We ran vdW-DF-cx on ordered W1.5Mo1.5S10 (Pm) and found that its mass per unit volume is 4.33 g/cm^3 and its formation energy with respect to competing phases is 36 meV/atom.

When the lanthanum yttrium antimonide La3Y2Sb3 (P63/mcm) is calculated with r2SCAN+rVV10, the average volume of lanthanum atoms by Bader partitioning is 28.0 Å3, the average volume of yttrium atoms by Bader partitioning is 19.3 Å3 and the average volume of antimony atoms by Bader partitioning is 39.6 Å3.

We ran r2SCAN with HSE06 band edges on a vacancy on the Ba sublattice (VBa) in hexagonal perovskite barium nickel trioxide (Δμ at the growth limit of lowest defect ΔH_f) and found that its charge-state +2 formation energy (E_F at the VB maximum) is 3.82 eV, its charge-state 0 formation energy (E_F at the VB maximum) is 5.43 eV and its charge-state -2 formation energy (E_F at the VB maximum) is 6.77 eV.

When V4GaAl4 intermetallic (I4/mmm) is calculated with DFT (r2SCAN), the Ga quadrupolar coupling constant C_Q (absolute value) is 20.2 MHz, the highest Ga NQR frequency is 10.1 MHz, the Al-site V_zz is -1.90 ×10²¹ V/m², the EFG asymmetry parameter η at the Al site is 0.61, the Al quadrupolar coupling constant C_Q (absolute value) is 6.72 MHz and the highest Al NQR frequency is 1.90 MHz.